| compound | symmetry | case | method | remark | result |
|---|---|---|---|---|---|
| V2HfTe4 | C2/m, #12 | - | PBEsol | not the ground state | V/N 24 Å^3/atom |
| a-Ti0.3333O0.6667 | - | point defect Ge_Ti, mean over sites | HSE06 | this method missed its lab check; a learned potential made the glass; only 2 of 6 sites gave a value | vertical defect level above Ev, charge state +1 to 0 2.60 eV; vertical transition level (+1 → 0), depth below the conduction band minimum 1.65 eV |
| PbTl2Cl2F2 | I4/mmm, #139 | - | HSE06 | - | theoretical Eg 3.5 eV |
| AlMn3 | I4/mmm, #139 | - | r²SCAN | - | density of electronic states at εF 0.54 per eV per atom |
| Al5N2As3 | Imm2 | - | r²SCAN | - | mass density 3.823 g cm⁻³; avg. NN distance rNN 2.084 Å; a 3.625 Å; b 18.25 Å; c-axis length 5.090 Å; mean radius of the first coordination shell around the aluminum site 1.985 Å |
| ZnSrSi | C2/m, #12 | - | r²SCAN | - | density of electronic states at εF 0.14 per eV per atom |
| NiZr3Ge2 | Pnma, #62 | - | r²SCAN | - | principal EFG component Vzz at the Ni site 1.79 ×10²¹ V/m²; η of the EFG at Ni 0.13; magnitude of the Ni quadrupole coupling constant 7.02 MHz; highest zero-field quadrupole resonance frequency of the Ni nuclei 3.52 MHz |
| Mg3PbH2 | Cmcm | - | HISS | - | V/N 16 Å^3/atom |
| Ga2Te3 | Cc | Sm on Ga's site, site 4a at 0 0.09 0 | r2SCAN+rVV10 with HSE06 band edges | 4f levels left out | transition level (0/2-) above Ev 1.21 eV; transition level (0/2-) below Ec 0.14 eV |
| GaCoVLi | F-43m, #216 | - | r²SCAN | - | 4p orbital population per Ga atom (occupied states) 2.9; occupied Ga 4p band centre relative to the VBM -2.70 eV |
| Na2MnSnO4 | P2/m | no spin | r2SCAN-L | - | N(E) within ~0.4 eV of EF 0.707 states/eV per atom |
| SnCdHgSe4 | I-4, #82 | - | r2SCAN+rVV10 | - | me* 0.12 m₀ |